{"compound": "HfNi2Ta3", "space_group": "No. 42", "method": "DFT-r2SCAN", "perceptual lightness L*": 81, "a* value": 0.00, "color parameter b*": 7, "C*ab": 7}
{"compound": "KSr2Nb3O9", "space_group": "P-3m1", "method": "DFT-r2SCAN", "perceptual lightness L*": 33, "a* value": 66, "color parameter b*": 12, "C*ab": 68}
{"compound": "Ba2Ga7Rh", "space_group": "No. 115", "method": "DFT-r2SCAN", "perceptual lightness L*": 82, "a* value": -1, "color parameter b*": 7, "C*ab": 7}
{"compound": "ordered Mg0.5Zn1.5Ir", "space_group": "No. 65", "method": "DFT-r2SCAN", "perceptual lightness L*": 79, "a* value": -4, "color parameter b*": 9, "C*ab": 10}
{"compound": "PtSrTi", "space_group": "No. 129", "method": "DFT-r2SCAN", "perceptual lightness L*": 72, "a* value": 2, "color parameter b*": 4, "C*ab": 4}
{"compound": "NTi2Zn", "space_group": "No. 166", "method": "DFT-r2SCAN", "perceptual lightness L*": 78, "a* value": 1, "color parameter b*": 7, "C*ab": 7}
{"compound": "Hg2SiF5", "space_group": "Cm", "method": "r2SCAN+rVV10", "perceptual lightness L*": 67, "a* value": 0.00, "color parameter b*": 1, "C*ab": 1}
{"compound": "MoNb4Rh5", "space_group": "No. 47", "method": "DFT-r2SCAN", "perceptual lightness L*": 84, "a* value": -1, "color parameter b*": 0.00, "C*ab": 1}
{"compound": "MoRhIr6", "space_group": "P-6m2", "method": "DFT-r2SCAN", "perceptual lightness L*": 84, "a* value": 0.00, "color parameter b*": 0.00, "C*ab": 0.00}
{"compound": "Ir2Ti4Zn3", "space_group": "No. 12", "method": "DFT-r2SCAN", "perceptual lightness L*": 75, "a* value": 2, "color parameter b*": 3, "C*ab": 4}
{"compound": "Hf3MgRu4", "space_group": "No. 123", "method": "DFT-r2SCAN", "perceptual lightness L*": 74, "a* value": 2, "color parameter b*": 3, "C*ab": 3}
{"compound": "Au3LaY2", "space_group": "No. 123", "method": "DFT-r2SCAN", "perceptual lightness L*": 78, "a* value": -10, "color parameter b*": 16, "C*ab": 18}